First-principles data

We ran r²SCAN+SOC on mobile holes (h⁺) in wurtzite BeS and found that its highest power factor over relaxation time (300 K) is 8.0 ×10¹⁰ W/(m K² s), its highest power factor over relaxation time (600 K) is 28 ×10¹⁰ W/(m K² s) and its highest power factor over relaxation time (900 K) is 55 ×10¹⁰ W/(m K² s).
We ran rev-vdW-DF2 on NaMnAs [P4/nmm] (remark: not the ground state) and found that its net magnetic moment is 0.54 μB per atom.
We ran r²SCAN on Ag2 Ca1 In1 S4 [#121] and found that its states at the Fermi level per eV per atom of its element (Ag 4d) is 0.16, its states at the Fermi level per eV per atom of its element (Ca 3d) is 0.006, its states at the Fermi level per eV per atom of its element (In 5s) is 0.007, its states at the Fermi level per eV per atom of its element (In 5p) is 0.024 and its states at the Fermi level per eV per atom of its element (S 3p) is 0.20.
When the (210) defect spinel Zn$_{2}$Ti$_{3}$O$_{8}$ surface (terminated by O (out of TiO), with O, Zn, TiO$_{3}$, Ti (out of TiO) and 3 O beneath) is calculated with r²SCAN, the surface energy is 1.11 J/m².
When Ag1 Cu3 Mo2 Nb2 [#99] is calculated with SG4, the density of states within about 0.2 eV of the Fermi level is 0.793 states/eV per atom.
When Au4 Ga1 Mg1 Sc2 [#166] is calculated with r²SCAN, the states at the Fermi level per eV per atom of its element (Sc 3d) is 0.80, the states at the Fermi level per eV per atom of its element (Au 5d) is 0.076, the states at the Fermi level per eV per atom of its element (Ga 4s) is 0.036 and the states at the Fermi level per eV per atom of its element (Ga 4p) is 0.40.
We ran r²SCAN with HSE06 band edges on a $\mathrm{v_{In}}$ center in In2 P4 Sn1 Zn1 [#121] (under the most favorable growth conditions for the defect) and found that its formation energy with Fermi level at valence band top (charge +3) is 1.47 eV, its formation energy with Fermi level at valence band top (charge +2) is 1.49 eV, its formation energy with Fermi level at valence band top (charge +1) is 1.47 eV, its formation energy with Fermi level at valence band top (charge 0) is 2.58 eV, its formation energy with Fermi level at valence band top (charge -2) is 4.95 eV and its formation energy with Fermi level at valence band top (charge -3) is 6.05 eV.
We ran PBEsol+DMFT on FeCo2Zn3 [Cmmm] and found that its largest lasting moment of a d shell in the paramagnet is 2.141 μB and its largest instantaneous moment of a d shell is 2.427 μB.
We ran r²SCAN+U on Ba1 O10 U4 [#139] and found that its mean Bader charge (Ba) is 1.57 e, its mean Bader charge (U) is 2.76 e and its mean Bader charge (O) is -1.26 e.
When Ag1 Cs1 La2 S4 [#63] is calculated with BSE on r²SCAN, the linear dichroism of the S K edge is 0.13 Mb and the depth of the S K edge's first peak under the conduction band by the Bethe-Salpeter equation is -3.0 eV.
We ran rev-vdW-DF2 on As2 Bi4 S3 [#164] and found that its formation energy is -0.20 eV per atom.
We ran r²SCAN with HSE06 band edges on F on S's site in Ag2Al2Se3S [C2] and found that its emission width at 300 K (hole capture at charge -1) is 0.36 eV.
When the (100) Ga1 Pt2 Sc2 surface [#71] (d$_{slab}$ = 8.5 Å) is calculated with HSE (remark: doubtful: it includes the strain energy of another functional's geometry), the surface energy is 1.64 J/m².
We ran r²SCAN on Co2 Mn1 Se4 [#12] (at 600 kelvin) and found that its cubic forces at classical thermal displacements percent of harmonic is 27, its four phonon percent of heat carrying phonons scattering is 11 and its tunnelling percent of conductivity is 10.
We ran HSE on Al1 Hg2 Na1 S4 [#121] and found that its lowest optical phonon at the zone centre (negative if imaginary) is 23.58 cm⁻¹.
We ran dielectric-dependent PBE0 on an a-NbYO$_{4}$/4H-SiC gate stack (remark: a learned potential made the glass) and found that its computed insulator gap is 5.455 eV.
We ran r²SCAN on BaRhAsO6 [P312] (at 300 K) and found that its lattice thermal conductivity is 6.7 W/(m K), its isotopically pure lattice thermal conductivity is 6.8 W/(m K), its lattice thermal conductivity in 100 nm grains is 5.0 W/(m K), its lattice thermal diffusivity is 3.1 mm²/s, its isochoric heat capacity is 2.16 MJ/(m³ K) and its heat capacity weighted anharmonic linewidth percent of frequency is 1.5.
When S3 Sr1 [#41] is calculated with PET-OMAD-S (machine-learned potential), the volume is 24.0 Å³ per atom.
When Ca2 Ir1 O6 Pt1 [#12] is calculated with r²SCAN, the elastic constant (C44) is 52.9 GPa, the elastic constant (C55) is 70.1 GPa, the elastic constant (C66) is 52.0 GPa, the elastic constant (C15) is -1.7 GPa, the elastic constant (C25) is -3.1 GPa and the elastic constant (C35) is -5.9 GPa.
We ran r²SCAN on the 119Sn Mössbauer spectrum of Ag1 Li2 Sn1 [#216] and found that its isomer shift against CaSnO3 or SnO2 (Sn) is 1.84 mm/s and its quadrupole splitting (Sn) is 0.00 mm/s.
We ran HSE on P on Se's site in PtGeSe [Pca21] and found that its transition level above valence band (0/-1) is 0.00 eV and its transition level below conduction band (0/-1) is 0.85 eV.
We ran r²SCAN on Co1 Cu4 Sc5 [#123] and found that its resistivity times mean free path along worst axis is 32.6 ×10⁻¹⁶ Ω m².
When Ba1 In2 O14 P4 [#15] is calculated with r²SCAN, the elastic constant (C11) is 160 GPa, the elastic constant (C12) is 30.0 GPa, the elastic constant (C13) is 35.0 GPa, the elastic constant (C22) is 105 GPa, the elastic constant (C23) is 23.5 GPa and the elastic constant (C33) is 98.1 GPa.
When Hf2 La2 O5 Te2 [#139] is calculated with r²SCAN+rVV10 and r²SCAN, the electron Frohlich coupling is 1.42, the electron polaron binding is 75 meV and the electron polaron mass is 0.77 m_e.
We ran r²SCAN+rVV10 on C₃H₇ClOSn [P2₁/c] and found that its energy above hull is 80 meV/atom, its cohesive energy is 4.08 eV/atom, its density is 2.47 g/cm³ and its formation energy with spin-orbit coupling is -0.458 eV/atom.
We ran r²SCAN on Cu1 Ga1 Hf4 [#124] and found that its field gradient Vzz (Hf) is 14.5 ×10²¹ V/m², its field gradient's asymmetry (Hf) is 0.26, its quadrupole coupling size (Hf) is 1184 MHz, its highest NQR line (Hf) is 252 MHz, its field gradient Vzz (Cu) is 3.28 ×10²¹ V/m² and its field gradient's asymmetry (Cu) is 0.00.
We ran HSE06+SOC on Hf2RuPdSb2 [I-42d] and found that its undoped Seebeck coefficient (600 K) is 179 μV/K and its undoped Seebeck coefficient (900 K) is 131 μV/K.
We ran r²SCAN on Co1 Na1 Se3 Ti1 [#11] and found that its mean spins with what they induce (Co) is 2 μB.
We ran r²SCAN on Bi5Ga2O12 [C2/m] and found that its volume is 13.5 Å³ per atom.
We ran r²SCAN+rVV10 on Hf1 Mn2 Se6 Tl3 [#12] and found that its electrons per atom (filled shells, Tl 6s) is 1.8, its band centre from the Fermi level (filled shells, Tl 6s) is -4.94 eV, its electrons per atom (filled shells, Tl 6p) is 1.0, its electrons per atom (filled shells, Mn 3d) is 5.3, its band centre from the Fermi level (filled shells, Mn 3d) is -3.21 eV and its electrons per atom (filled shells, Hf 5d) is 2.6.
We ran GGA-PBEsol on Hf2ZrGe2 [P4/mbm] and found that its density of states within about 0.2 eV of the Fermi level is 0.718 states/eV per atom.
When Ba(OH)Br·4H$_{2}$O [#2] is calculated with r²SCAN+rVV10, the electron mass (at 20° from a) is 0.44 m_e, the electron mass (at 7° from [101]) is 0.46 m_e and the electron mass (at 2° from the normal to the ac plane) is 0.60 m_e.